DFT results

Compound; Symmetry; Method; Energy spacing of the two uppermost valence bands [eV]
Tl₂KCs₃H₆; P3̄m1; r²SCAN+rVV10; 1.19
SnTi₄O₁₀; P1̄; DFT (r2SCAN); 0.03